Calculated properties

formula; symmetry; theory; remark; result
La6FeTl2; C2/m; r²SCAN+rVV10; -; "cell volume V 554.9 Å³; number of atoms in the cell 18"
tetragonal Al2AuRbTe4; I41/acd, #142; DFT (r2SCAN); -; "cell volume V (Z = 16) 4564 Å³; volume per atom 35.66 Å³"
B2 MgSc; Pm-3m; DFT-PBE; -; cell volume V (Z = 1) 46.47 Å³
cubic Mn3NNi; Pm-3m, #221; SCAN; doubtful; "cell volume V 58.24 Å³; number of atoms in the cell 5"
orthorhombic K2MgS4Ti; Fddd, #70; r²SCAN+rVV10; -; cell volume V (Z = 8) 1738 Å³
Sc2GaAlSe6; R3; DFT-PBE; -; "cell volume V (hexagonal axes) 714.1 Å³; number of atoms in the cell 30"
HgInGaTe4; I-4; AM05; -; cell volume V (14 atoms) 467.6 Å³
tetragonal Cd2SSe; P4/nmm, #129; DFT (LDA); -; "cell volume V 165.8 Å³; number of formula units Z 2; volume per atom 20.72 Å³"
monoclinic Ca3N2; C2/m, #12; DFT (r2SCAN); -; "cell volume V 513.6 Å³; number of formula units Z 6"
hexagonal Br2ErH; P63/mmc, #194; LDA+U; -; "cell volume V 161.2 Å³; number of atoms in the cell 8"
NaCl-type DyS; -; DFT (r2SCAN); -; "cell volume V (Z = 4) 166.6 Å³; volume per atom 20.83 Å³"
CoPd5Si3; I-4m2; BEEF-vdW; -; "cell volume V (18 atoms) 275.0 Å³; volume per atom 15.28 Å³"
cubic IrMgSn; F-43m, #216; DFT (r2SCAN); -; cell volume V (12 atoms) 242.5 Å³
tetragonal CrKO2; I-42d, #122; DFT (r2SCAN); -; cell volume V (16 atoms) 240.3 Å³
monoclinic Cu4NaS4; P2/c, #13; DFT (r2SCAN); -; "cell volume V 335.2 Å³; number of atoms in the cell 18"
triclinic Ge6IrO24TaZn8; P-1, #2; r²SCANh; -; cell volume V (40 atoms) 380.8 Å³